Simulation summary

[r2SCAN] Ca5Si7 (P-62m): plasma frequency = 2.54 eV, rms Fermi velocity = 4.80 ×10⁵ m/s, resistivity times mean free path = 37.6 ×10⁻¹⁶ Ω m², lowest plasma frequency = 1.22 eV, highest plasma frequency = 4.04 eV, resistivity times mean free path along best axis = 15.3 ×10⁻¹⁶ Ω m²
[HSE06] tetragonal InGaSb2 (100) [zincblende (110)]/tetragonal CdZnTe2 (112) [zincblende (110)] heterojunction, fit 4 (remark: not checked against measurements): valence offset (film less substrate) = 0.79 eV, conduction offset (film less substrate) = -0.63 eV